| Formula | Space group | Theory | Result |
|---|---|---|---|
| Na6Be8O11 | P-1 | DFT-r2SCAN | average on-site force constant of Na 54 N/m; average on-site force constant of Be 304 N/m; average on-site force constant of O 268 N/m |
| CdZnS2 | Pmc21 | DFT-r2SCAN | average on-site force constant of Cd 100 N/m; average on-site force constant of Zn 103 N/m; average on-site force constant of S 138 N/m |
| FeRh2Se4 | C2/m | DFT-r2SCAN | average on-site force constant of Fe 60 N/m; average on-site force constant of Rh 200 N/m; average on-site force constant of Se 137 N/m |
| AgZnF6 | P-31c | DFT-r2SCAN | average on-site force constant of Ag 533 N/m; average on-site force constant of Zn 185 N/m; average on-site force constant of F 108 N/m |
| A15 Nb3Pt | Pm-3n | DFT-r2SCAN | average on-site force constant of Nb 148 N/m; average on-site force constant of Pt 125 N/m |
| MgS2O6F2 | P-3 | r2SCAN+rVV10 | average on-site force constant of Mg 167 N/m; average on-site force constant of S 1355 N/m; average on-site force constant of O 430 N/m; average on-site force constant of F 230 N/m |
| Ba3Fe2SnO9 | P-3m1 | r2SCAN+U | average on-site force constant of Ba 127 N/m; average on-site force constant of Fe 211 N/m; average on-site force constant of Sn 343 N/m; average on-site force constant of O 119 N/m |
| Ti3Pt | Pm-3n | DFT-r2SCAN | average on-site force constant of Ti 127 N/m; average on-site force constant of Pt 153 N/m |
| HgP2 | P63/mmc | r2SCAN+rVV10 | average on-site force constant of Hg 18 N/m; average on-site force constant of P 193 N/m |
| MgTiIr2 | Fm-3m | DFT-r2SCAN | average on-site force constant of Mg 168 N/m; average on-site force constant of Ti 196 N/m; average on-site force constant of Ir 224 N/m |
| Si2BP | I-42d | DFT-r2SCAN | average on-site force constant of Si 260 N/m; average on-site force constant of B 278 N/m; average on-site force constant of P 253 N/m |
| Bi2InS4Cl | C2/m | r2SCAN+rVV10 | average on-site force constant of Bi 98 N/m; average on-site force constant of In 116 N/m; average on-site force constant of S 109 N/m; average on-site force constant of Cl 36 N/m |
| AgZnNiF6 | C2/c | r2SCAN+U | average on-site force constant of Ag 181 N/m; average on-site force constant of Zn 182 N/m; average on-site force constant of Ni 253 N/m; average on-site force constant of F 107 N/m |
| MnFe4SiB2 | I4/mcm | DFT-r2SCAN | average on-site force constant of Mn 261 N/m; average on-site force constant of Fe 194 N/m; average on-site force constant of Si 236 N/m; average on-site force constant of B 174 N/m |
| Y2Pd2O7 | Fd-3m | DFT-r2SCAN | average on-site force constant of Y 208 N/m; average on-site force constant of Pd 562 N/m; average on-site force constant of O 223 N/m |
| InSbSe4 | P2/m | r2SCAN+rVV10 | average on-site force constant of In 107 N/m; average on-site force constant of Sb 159 N/m; average on-site force constant of Se 95 N/m |